Calculated properties

compound	symmetry	case	functional	result
Ta<sub>2</sub>NbMoTe<sub>8</sub>	Imm2	phosphorus-for-tellurium substitution (site 4 of 4), with 6.25% phosphorus	r²SCAN+rVV10	cell parameter a 3.659 Å; b-axis lattice constant 27.15 Å; lattice parameter c 6.316 Å; mean distance between the dopant and its 3 nearest neighbours 2.423 Å; per-atom volume change ΔV/V<sub>0</sub> -1.460 %
Pb<sub>3</sub>SnSe<sub>4</sub>	P4/mmm	-	r²SCAN+rVV10	6s-projected electron count per Pb site in the occupied bands 1.9; centroid of the occupied Pb 6s PDOS (E<sub>F</sub> = 0) -8.09 eV; 6p-projected electron count per Pb site in the occupied bands 1.6; 5s-projected electron count per Sn site in the occupied bands 1.9; centroid of the occupied Sn 5s PDOS (E<sub>F</sub> = 0) -6.31 eV; 5p-projected electron count per Sn site in the occupied bands 1.7
Ba<sub>2</sub>O(O<sub>2</sub>)	P4/nmm	-	r2SCAN meta-GGA	average volume per atom 19 Å^3/atom
Tb6Br7	C2/m	-	r²SCAN+rVV10	5d-projected local density of states at the Fermi level per eV per terbium atom 0.55; 4p-projected local density of states at the Fermi level per eV per bromine atom 0.039